Computed values

- ScCuBaTe2Se in No. 63: r2SCAN+rVV10 rms displacement along one axis at 0 K (Ba) 0.041 Å, rms displacement along one axis at 0 K (Cu) 0.054 Å, rms displacement along one axis at 0 K (Sc) 0.051 Å, rms displacement along one axis at 0 K (Te) 0.038 Å, rms displacement along one axis at 0 K (Se) 0.042 Å